First-principles data

At the r2SCAN level, Cd2HgMg2S4Se (space group Imm2) (remark: doubtful: the cell and its end members may not have kept one structure) shows a mixing energy relative to Cd$_3$Mg$_2$S$_4$Se and Hg$_3$Mg$_2$S$_4$Se in the Imm2 structure of 0.747 meV atom⁻¹.